{"formula": "Bi2 O4 Zn1", "sg": "C2/m", "case": "positive charge carriers (holes)", "xc": "r²SCAN + spin-orbit coupling", "thermopower S with 1e+18 carriers/cm³ at 300 K [uV/K]": 540, "thermopower S with 1e+19 carriers/cm³ at 300 K [uV/K]": 344, "thermopower S with 1e+20 carriers/cm³ at 300 K [uV/K]": 158, "thermopower S with 1e+21 carriers/cm³ at 300 K [uV/K]": 64}
{"formula": "paraelectric tin thiohypodiphosphate", "case": "positive charge carriers (holes)", "xc": "HSE06 + spin-orbit coupling", "thermopower S with 1e+18 carriers/cm³ at 300 K [uV/K]": 590, "thermopower S with 1e+19 carriers/cm³ at 300 K [uV/K]": 392, "thermopower S with 1e+20 carriers/cm³ at 300 K [uV/K]": 199, "thermopower S with 1e+21 carriers/cm³ at 300 K [uV/K]": 66}